Simulation summary

When the (100) surface of BaVO$_{5}$SeF [Pbca] (terminated by O (out of BaO) over Se, O, 2 O, Ba (out of BaO), F, V, O, O, V, F and BaO, from the bulk band edges) is calculated with DFT (r2SCAN), the E$_{vac}$ − E$_{CBM}$ is 3.86 eV.